{"compound": "cubic double perovskite Sr2MgTeO6", "method": "DFT-r2SCAN", "O NQR frequency ν_NQR (highest line) [MHz]": 1.86}
{"compound": "Fr2LiYbBr6", "space_group": "Fm-3m, #225", "method": "r²SCAN+rVV10", "Br NQR frequency ν_NQR (highest line) [MHz]": 45.7}
{"compound": "Cs2TlMoBr6", "space_group": "Fm-3m, #225", "method": "r²SCAN+U+rVV10", "Mo NQR frequency ν_NQR (highest line) [MHz]": 0.005, "Br-site V_zz [×10²¹ V/m²]": 24.7, "asymmetry parameter η of the Br EFG tensor": 0.00, "magnitude of the Br quadrupole coupling constant [MHz]": 185, "Br NQR frequency ν_NQR (highest line) [MHz]": 92.3}
{"compound": "Mg2Pd4SnSb", "space_group": "R-3m, #166", "method": "DFT-r2SCAN", "Sb NQR frequency ν_NQR (highest line) [MHz]": 5.79}